{"compound": "YScCu2Te4", "space_group": "P2/m", "method": "r2SCAN", "unit-cell volume (Z = 1) [Å³]": 218.9}
{"compound": "SrHgO2", "space_group": "R-3m", "method": "r2SCAN", "unit cell volume (hexagonal axes, 12 atoms) [Å³]": 242.5}
{"compound": "TiRhCuGa", "space_group": "F-43m", "method": "PBEsol", "unit cell volume (16 atoms) [Å³]": 217.6}
{"compound": "PtSe", "space_group": "P42/mmc", "method": "r2SCAN", "volume of the unit cell (4 atoms) [Å³]": 86.60, "volume per atom [Å³]": 21.65}
{"compound": "ZrGa3", "space_group": "I4/mmm", "method": "PBE", "unit cell volume [Å³]": 140.9, "number of formula units Z": 2}
{"compound": "TaSiN2", "space_group": "P3m1", "method": "MACE-MPA-0 (machine-learned potential)", "volume of the conventional unit cell (4 atoms) [Å³]": 44.83, "volume per atom [Å³]": 11.21}
{"compound": "KGaSiS4", "space_group": "I-4", "method": "vdW-DF2", "volume of the unit cell (14 atoms) [Å³]": 369.5, "volume per atom [Å³]": 26.39}
{"compound": "MgY2F8", "space_group": "C2/m", "method": "LDA", "unit cell volume (Z = 2) [Å³]": 269.6}
{"compound": "CrB-type WB", "method": "HSE06", "unit cell volume (Z = 4) [Å³]": 82.19, "volume per atom [Å³]": 10.27}
{"compound": "AuBrCl", "space_group": "P21/m", "method": "r²SCAN+D3(BJ)", "unit cell volume [Å³]": 161.9, "number of formula units Z": 2, "volume per atom [Å³]": 26.99}
{"compound": "Mg3Rh4Ga", "space_group": "P4/mmm", "method": "HSE06", "unit-cell volume [Å³]": 114.6, "number of formula units Z": 1, "volume per atom [Å³]": 14.32}
{"compound": "Tl2CdGeS4", "space_group": "I-42m", "method": "PET-MAD-S 1.6 (machine-learned potential)", "conventional cell volume [Å³]": 402.7, "number of formula units Z": 2}
{"compound": "RbOsF6", "space_group": "R-3m", "method": "PBEsol0", "conventional cell volume (hexagonal axes, Z = 3) [Å³]": 395.4}
{"compound": "NbSSe", "space_group": "R3m", "method": "PBE+D3(BJ)", "cell volume V (hexagonal axes, 9 atoms) [Å³]": 178.4}
{"compound": "Sc2Pd", "space_group": "Pnma", "method": "r2SCAN", "unit cell volume [Å³]": 245.5, "number of formula units Z": 4, "volume per atom [Å³]": 20.46}
{"compound": "KCuF2", "space_group": "P4/mmm", "method": "SevenNet-l3i5 (machine-learned potential)", "volume of the conventional unit cell [Å³]": 63.54, "number of formula units Z": 1}